Calculated properties

La$_3$BS$_6$ in Cmc2$_1$, absolute temperature 300 K by r2SCAN meta-GGA => cutoff frequency for 50% of the phonon heat transport 36 cm^-1, cutoff frequency for 90% of the phonon heat transport 103 cm^-1